r²SCAN gives Sc4C2BiP (P-6m2, #187) a single-crystal elastic constant C11 of 184 GPa, a single-crystal elastic constant C12 of 84.4 GPa, a single-crystal elastic constant C13 of 40.2 GPa, a single-crystal elastic constant C33 of 201 GPa and a single-crystal elastic constant C44 of 52.5 GPa.

r²SCAN predicts that YNi (P63/mmc, #194) (remark: doubtful) has an average v_F of 4.591 10⁵ m/s.

rVV10 gives TaWS2Se2 (P3m1) (+3% biaxial strain in the (0001) plane, other dimensions held) a lowest optical phonon frequency at Γ (imaginary shown as negative) of 16.75 cm^-1.

r²SCAN gives CsK2Yb(PO4)2 (P-3m1, #164) a modulus of the Yb atomic spin moment with SO coupling of 0.85 μ_B and a total m_s (with SOC) of 0.92 μB per formula unit.

PET-MAD-S 1.6 (machine-learned potential) gives HfTiSb (P4/nmm) (remark: without LO-TO splitting) a highest Γ-point phonon frequency of 302 cm^-1.

PET-OMat-S (machine-learned potential) gives ordered ZrTaSi0.25Ge0.75 (I4mm, #107) an enthalpy of formation of -0.65 eV/atom.

r²SCAN gives K3CuCd2F9 (C2/m) a calculated band gap of 1.01 eV.

PBEsol predicts that Y4CuO7 (C2/m, #12) has a lowest optical phonon frequency at Γ (imaginary shown as negative) of 102.6 cm^-1.